Calculated properties

Task: estimate the r2SCAN result for the lanthanum nickel platinum germanide La$_{3}$Ni$_{2}$Pt$_{2}$Ge$_{4}$ in Immm.
Answer: hull distance 9 meV atom⁻¹, cohesive energy 5.33 eV atom⁻¹, DOS at E$_{F}$ 0.75 per eV per atom, band value of the electronic specific heat coefficient 19.4 mJ/(mol K²), crystallographic density D$_{x}$ 9.03 g/cm³ and ΔE$_{f}$ with SOC -0.962 eV atom⁻¹

Q: What does r2SCAN give for the gold gallium germanide Au$_{6}$Ga$_{2}$Ge in C2/m?
A: The hull distance is 90 meV atom⁻¹, the cohesive energy is 3.36 eV atom⁻¹, the DOS at E$_{F}$ is 0.30 per eV per atom, the band value of the electronic specific heat coefficient is 6.48 mJ/(mol K²), the crystallographic density D$_{x}$ is 14.09 g/cm³ and the ΔE$_{f}$ with SOC is -0.013 eV atom⁻¹.